First-principles data

DFT-PBE gives hexagonal RbNbTe2 (P63/mmc) a volume of the conventional unit cell (Z = 2) of 239.6 Å³.
DFT-PBEsol predicts that SrHfZn4Sb4 (P2/m) has a cell volume (Z = 1) of 230.9 Å³ and a volume per atom of 23.09 Å³.
DFT (r2SCAN) predicts that orthorhombic Hf3Zn3Al (Imm2) has a unit cell volume (Z = 2) of 247.1 Å³.
PET-OMAD-S (machine-learned potential) predicts that chalcopyrite NaPN2 (I-42d) has a unit cell volume of 173.3 Å³, a number of formula units Z of 4 and a volume per atom of 10.83 Å³.
r²SCAN+rVV10 predicts that trigonal TlInSiF6 (P3m1) has a cell volume V (9 atoms) of 133.9 Å³.
DFT (r2SCAN) predicts that orthorhombic NdOs2GeC (Cmcm) has a volume of the conventional unit cell of 326.2 Å³ and a number of formula units Z of 4.
DFT-PBEsol gives orthorhombic W2MoS9 (Cmmm) a unit cell volume of 654.4 Å³ and a number of formula units Z of 2.
DFT (r2SCAN) predicts that U3BC3 (P4/nmm) has a cell volume V (14 atoms) of 194.9 Å³.
DFT (r2SCAN) predicts that BeHgGe2P4 (C2) has a unit cell volume of 317.0 Å³ and a number of atoms in the cell of 16.
DFT-PBEsol predicts that hexagonal GaTa (P63/mmc) has a cell volume (4 atoms) of 86.01 Å³.
optB86b-vdW predicts that α-Ti2O3 has a unit cell volume (hexagonal axes, 30 atoms) of 309.9 Å³ and a volume per atom of 10.33 Å³.
r²SCAN+rVV10 gives CaIrAu (Imma) a unit cell volume (12 atoms) of 227.9 Å³.
DFT (r2SCAN) predicts that cubic EuPd3 (Pm-3m) has a volume of the conventional unit cell (4 atoms) of 71.64 Å³.
DFT-PBEsol gives orthorhombic CrAgNi2 (F222) a volume of the conventional unit cell of 200.1 Å³ and a number of formula units Z of 4.
MACE-MPA-0+D3(BJ) (machine-learned potential) gives orthorhombic PbGeO3 (Cmcm) a unit cell volume of 250.8 Å³ and a number of atoms in the cell of 20.
optPBE-vdW predicts that VN (I41md) has a cell volume V of 69.46 Å³ and a number of formula units Z of 4.